Simulation summary

Calculations on p-type transport in Sc$_2$Se$_2$S (C2/m) with r2SCAN+SOC (remark: The undoped crystal's own electrons and holes change the coefficient by 10 μV/K or more up to 10¹⁸ per cm³ at 900 K, and the second set's often at heavier doping and lower temperature too. Those values hang on the gap, and on giving electrons and holes the same relaxation time. r2SCAN usually makes a gap too narrow. HSE06 gives these bands a gap of 1.41 eV) yield a (PF/τ)_max (600 K, abs(S) ≥ 100 μV/K) of 14 ×10¹⁰ W/(m K² s) and a (PF/τ)_max (900 K, abs(S) ≥ 100 μV/K) of 28 ×10¹⁰ W/(m K² s).

Calculations on In$_2$Ga$_2$Al$_3$N$_7$ (R3m) with PET-OMat-S (machine-learned potential) (remark: without LO-TO splitting) yield a highest phonon wavenumber at q = 0 (without LO–TO splitting) of 789 cm⁻¹.

Calculations on YCuP (P$\bar{6}$m2) with SevenNet-0 (machine-learned potential) (remark: without LO-TO splitting) yield a highest phonon wavenumber at q = 0 (without LO–TO splitting) of 261 cm⁻¹.

With r²SCAN, we obtain for the (110) surface of Ti$_3$As (P4$_2$/n) (Ti-terminated, with Ti, TiAs, As, Ti and 2 Ti beneath) a sphere-integrated magnetisation of the outermost titanium atoms of 0.44 μ_B.

Calculations on AgCuNiSn (P21/m) with GGA-PBEsol yield an atomic volume of 14.7 Å^3/atom.

Calculations on Ba4Ca3Mg (P4/mmm) with r²SCAN yield a cohesive energy per atom of 2.00 eV/atom and a mass per unit volume of 2.80 g/cc.

With r²SCAN, we obtain for MgRhIn$_3$ (Cmcm) a distance between the nearest rhodium and indium atoms of 2.74 Å and a distance between the nearest magnesium and rhodium atoms of 2.82 Å.

Calculations on Ti$_2$TaGe$_2$ (P4/mbm) with r²SCAN yield an electron occupation of the 3d subshell per titanium atom of 3.0, a mean energy of the filled titanium 3d states measured from the Fermi level of -1.81 eV, an electron occupation of the 5d subshell per tantalum atom of 4.1, a mean energy of the filled tantalum 5d states measured from the Fermi level of -1.89 eV, an electron occupation of the 4s subshell per germanium atom of 1.3 and a mean energy of the filled germanium 4s states measured from the Fermi level of -9.53 eV.

With r2SCAN+rVV10, we obtain for Tl$_2$Np$_2$HfS$_6$ (C2/m) a conduction-band density-of-states effective mass of 2.9 m_0, an effective density of states at the conduction band edge at 300 K of 1.3e+20 cm⁻³, a ΔE to next CB (same spin) of 0.04 eV, a valence-band hole effective mass of 8.8 m_0, a hole density-of-states effective mass of 7.6 m_0 and a N$_v$ at 300 K of 5.2e+20 cm⁻³.

Calculations on CrMnFe$_2$ (F$\bar{4}$3m) with r²SCAN yield an interband part of Im ε(ω) at a photon energy of 0.5 eV of 44, an interband part of Im ε(ω) at a photon energy of 0.75 eV of 40, an interband part of Im ε(ω) at a photon energy of 1 eV of 47, an interband part of Im ε(ω) at a photon energy of 1.25 eV of 44, an interband part of Im ε(ω) at a photon energy of 1.5 eV of 37 and an interband part of Im ε(ω) at a photon energy of 2 eV of 26.

With r2SCAN+rVV10, we obtain for Ca$_3$Ce$_2$ThP$_6$ (C2/m) a distance between the nearest cerium and phosphorus atoms of 2.85 Å, a distance between the nearest thorium and phosphorus atoms of 2.89 Å and a distance between the nearest calcium and phosphorus atoms of 2.95 Å.

Calculations on ZrSe$_5$ (Cmcm) with r2SCAN+rVV10 yield an E$_{form}$ of -0.79 eV/atom.

Calculations on a neutral vacancy on the sulfur sublattice (site 2 of 3) in ordered Ga$_{0.875}$Al$_{0.125}$Se$_{0.625}$S$_{0.375}$ (P3m1) (48-atom cell, from the pure elements) with HSE06+D3(BJ) (remark: doubtful: it includes the strain energy of another functional's geometry) yield a formation energy of 3.92 eV.

Calculations on zinc on the magnesium site in MgLaNi$_2$P$_2$ (P$\bar{3}$m1) (1 in 4) with r2SCAN+SOC yield a ΔE$_{sub}$ of 0.78 eV.

Calculations on Ni$_4$Zn$_9$ (I$\bar{4}$3m) with r²SCAN yield a net magnetic moment μ of 0.04 μ_B/atom.

Calculations on CaMg$_9$Pt$_2$ (I4$_1$/amd) with r²SCAN yield a Fermi-level DOS including spin-orbit effects of 0.57 per eV per atom and a cohesion energy calculated with SO coupling of 2.69 eV/atom.

Calculations on Rh$_3$Co (P6$_3$/mmc) with r²SCAN yield an a-axis length of 5.339 Å and a c of 4.288 Å.

Calculations on Sc4PdAu3 (Pmmm) with r²SCAN yield an atomic volume of 19.0 Å^3/atom.

Calculations on PbHgS$_2$ (R$\bar{3}$m) with r2SCAN+rVV10 yield a m* of holes parallel to the (001) plane of 1.1 m_0 and a hole effective mass along the c axis of 0.60 m_0.

Calculations on K$_4$MnO$_4$ (P$\bar{1}$) with r²SCAN (remark: without LO-TO splitting) yield a highest phonon wavenumber at q = 0 (without LO–TO splitting) of 690 cm⁻¹.

With r²SCAN, we obtain for BaMg$_3$Cu (Pm$\bar{3}$m) a saturation magnetic polarisation J$_s$ of 0.076 T and an electron spin polarisation at ε$_F$ of 35 %.

Calculations on RhNbO$_4$ (P2/c) (at 600 K) with r²SCAN yield a lattice thermal conductivity along the a axis within a single 100 nm grain of 4.2 W m⁻¹ K⁻¹, a single-grain lattice thermal conductivity κ$_l$ (b axis, 100 nm grain) of 3.9 W m⁻¹ K⁻¹ and a lattice thermal conductivity κ$_L$ of an individual 100 nm crystallite along the c axis of 6.5 W m⁻¹ K⁻¹.

With r2SCAN+rVV10, we obtain for BaAgVS4 (P21/m) a mass per unit volume of 4.26 g/cc.

Calculations on ordered Sn$_{2.5}$Ge$_{0.5}$Si$_2$C (Cm) (-1% biaxial strain in the (001) plane) with HSE yield an energy relative to the unstrained structure of 2.735 meV atom⁻¹ and a mean in-plane stress σ$_∥$ (positive = tensile) of -2.058 GPa.

Calculations on MgInSnPb (P4mm) with TM yield an E$_{form}$ of -0.07 eV/atom.

With r²SCAN, we obtain for ordered CuGa$_{0.5}$Al$_{0.5}$ (Pmmn) an electron occupation of the 3d subshell per copper atom of 9.7, a mean energy of the filled copper 3d states measured from the Fermi level of -4.13 eV, an electron occupation of the 4s subshell per gallium atom of 1.1, a mean energy of the filled gallium 4s states measured from the Fermi level of -7.68 eV, an electron occupation of the 4p subshell per gallium atom of 2.7 and a mean energy of the filled gallium 4p states measured from the Fermi level of -4.60 eV.

Calculations on HfRh$_6$In$_5$ (Cmmm) with r²SCAN yield a mean Bader basin volume V$_{Bader}$ of Hf of 12.5 Å^3, a mean Bader basin volume V$_{Bader}$ of Rh of 18.3 Å^3 and a mean Bader basin volume V$_{Bader}$ of In of 15.2 Å^3.

With r2SCAN+U+rVV10 shifted to the HSE06 gap, we obtain for Cs$_3$PbMn$_2$Br$_9$ (P$\bar{3}$m1) a direct absorption edge (α = 1 μm⁻¹) of 4.02 eV, a calculated absorption threshold measured from the band-gap energy of 0.44 eV, a direct absorption edge (α = 10 μm⁻¹) of 4.13 eV, a coefficient of direct absorption for 589 nm light of 0.00 per μm and a limiting efficiency of a 0.5-micrometre-thick solar cell based on the direct absorption spectrum of 0.0 %.

Calculations on Rb3Tl3CoBr8 (R-3m) with r2SCAN+U+rVV10 shifted to the HSE06 gap yield a static index of refraction (electronic only) of 1.81, a high-frequency dielectric constant of 3.29, a n(589 nm) of 1.86, a long-wavelength birefringence of 0.033, a birefringence (λ = 589 nm) of 0.041 and an Abbe no. of 23.

With r²SCAN, we obtain for stannite-type Cu$_2$ZnSiSe$_4$ (at 600 K) a lattice thermal conductivity along the a axis of 2.6 W m⁻¹ K⁻¹, a LTC along the b-axis of 2.6 W m⁻¹ K⁻¹ and a phonon thermal conductivity parallel to c of 2.4 W m⁻¹ K⁻¹.

Calculations on Rb$_3$TlV$_2$Cl$_9$ (C2/m) with r2SCAN+U+rVV10 yield a conduction-band density-of-states effective mass of 11 m_0, an effective density of states at the conduction band edge at 300 K of 9.5e+20 cm⁻³, a ΔE to next CB (same spin) of 1.90 eV, a hole density-of-states effective mass of 15 m_0, a N$_v$ at 300 K of 1.4e+21 cm⁻³ and an energy separation to the next valence band of the same spin of 0.48 eV.

Calculations on Tl$_3$VF$_6$ (R$\bar{3}$m) with r2SCAN+U yield a formation energy relative to the convex hull of 3 meV atom⁻¹, a mass per unit volume of 6.68 g/cc and a formation energy with SOC of -2.408 eV/atom.